Calculated properties

* Pt3AgCu4 (P2/m): EAM (force field) volume of the unit cell (Z = 1) 104.9 Å³
* B2 TiZn: PBE volume of the unit cell (Z = 1) 31.15 Å³, volume per atom 15.57 Å³
* trigonal Ca₂YS₃ (P3̄m1): r2SCAN volume of the unit cell 133.4 Å³, number of atoms in the cell 6
* trigonal Sb₂GaN₂As (P3m1): HSE06 volume of the unit cell 112.1 Å³, number of formula units Z 1, volume per atom 18.68 Å³
* tetragonal In₂AlAsSb₂ (I4̄m2): PBEsol volume of the unit cell 367.6 Å³, number of atoms in the cell 12
* tetragonal Zr₂Au₃ (P4/nmm): r2SCAN volume of the unit cell 192.3 Å³, number of formula units Z 2
* Ti2Pt2GaSb (I-42d): PBEsol volume of the unit cell (24 atoms) 443.1 Å³, volume per atom 18.46 Å³
* cubic CoNi₃Be₄ (Im3̄m): r2SCAN volume of the unit cell (Z = 2) 137.3 Å³, volume per atom 8.580 Å³
* trigonal Cd₆SeTe₅ (P3m1): HSE06 volume of the unit cell 411.2 Å³, number of formula units Z 1, volume per atom 34.27 Å³
* rhombohedral CdHgSeTe (R3m): PET-OMAD-S (machine-learned potential) volume of the unit cell (hexagonal axes, 12 atoms) 376.5 Å³
* tetragonal Hg₂SnGeAs₄ (I4̄2m): PBEsol volume of the unit cell 427.1 Å³, number of atoms in the cell 16
* orthorhombic Cu₄AlVO₆ (F222): SevenNet-l3i5 (machine-learned potential) volume of the unit cell (Z = 8) 955.8 Å³
* face-centered cubic elemental tin: rev-vdW-DF2 volume of the unit cell 117.2 Å³, number of atoms in the cell 4
* perovskite terbium manganite: PBE0 volume of the unit cell 227.8 Å³, number of formula units Z 4
* orthorhombic Cs₂CaTeS (Ima2): HSE12 volume of the unit cell (20 atoms) 889.0 Å³
* Ge2Ta2O7 (Fd-3m): PBE volume of the unit cell 1161 Å³, number of formula units Z 8, volume per atom 13.20 Å³
* Ni3AgAl2 (P4/mmm): r2SCAN volume of the unit cell 74.36 Å³, number of formula units Z 1
* monoclinic C₁₂Cl₈N₄Se₂ (C2/m): rVV10 volume of the unit cell 895.4 Å³, number of formula units Z 2
* monoclinic SnSi₄C (Cm): PBEsol volume of the unit cell 214.5 Å³, number of atoms in the cell 12
* PtAlPb (Imma): PBE volume of the unit cell 242.6 Å³, number of formula units Z 4
* monoclinic ScIn₂Cu₃O₆ (C2/m): LDA volume of the unit cell (24 atoms) 314.0 Å³
* trigonal Cr₄Zn₂CP (P3̄m1): PBEsol volume of the unit cell 91.77 Å³, number of formula units Z 1
* monoclinic B₅AlP₄As₂ (Cm): GFN1-xTB (tight binding) volume of the unit cell (Z = 2) 329.7 Å³, volume per atom 13.74 Å³
* WPt2Ge3 (Pmc21): PBEsol volume of the unit cell 188.8 Å³, number of formula units Z 2
* HfNi3B4 (P63/m): PBE volume of the unit cell (16 atoms) 150.9 Å³, volume per atom 9.430 Å³
* orthorhombic YPdGa₃ (Pnma): r2SCAN volume of the unit cell (20 atoms) 370.6 Å³
* trigonal Na₃LuSb₂ (P3̄m1): r2SCAN volume of the unit cell 154.4 Å³, number of formula units Z 1
* tetragonal Pb₄SSeTe₂ (P4/mmm): r2SCAN volume of the unit cell 253.8 Å³, number of formula units Z 1
* NiSi (P63/mmc): PBEsol volume of the unit cell 59.81 Å³, number of atoms in the cell 4, volume per atom 14.95 Å³
* orthorhombic CdSnGeO₄ (Pmc2₁): MACE-MPA-0 (machine-learned potential) (remark: doubtful: it relaxed to a cell whose proportions differ from the given one's by over 8%) volume of the unit cell (Z = 2) 191.3 Å³
* cubic RhGaSn (F4̄3m): r2SCAN volume of the unit cell (Z = 4) 227.4 Å³
* ScInAl2N4 (P3m1): PBEsol volume of the unit cell (8 atoms) 100.8 Å³, volume per atom 12.59 Å³